Q: What does r²SCAN with HSE06 band edges give for substitutional Sn on the Bi site (Sn(Bi)) in Ba₂Bi₂O₅ (barium bismuth oxide) [P2₁/c, no. 14]?
A: The photoluminescence linewidth at 300 K for recombination of a valence-band hole with the defect in charge state -1 is 0.53 eV.